Simulation summary

[LDA] GeInBiSe in P3m1 (remark: doubtful: it includes the strain energy of another functional's geometry): E_f = -0.2 eV atom⁻¹